Calculated properties

When CaSO4 (anhydrite, Cmcm) is measured, the thermal conductivity is 4.76 W/(m K) (polycrystal, 298 K, average over crystal orientations), the thermal conductivity is 4.8 W/(m K) (approximate value for rock-forming mineral) and the thermal conductivity is 4.76 W/(m K) (polycrystal, 298 K, mineral aggregate, average over orientations). We ran r2SCAN on calcium sulfate in I4_1/amd, tetragonal and found that its min. optical phonon freq. at Γ (imag. as negative) is 87.66 cm⁻¹, its directionally averaged lattice thermal conductivity κL at 300 K is 8.371 W m-1 K-1, its phonon thermal conductivity κph in the plane normal to c at 300 K is 6.656 W m-1 K-1, its c-axis phonon thermal conductivity κph at T = 300 K is 11.80 W m-1 K-1 and its orientation-averaged phonon thermal conductivity at 300 K for isotopically pure material is 8.471 W m-1 K-1.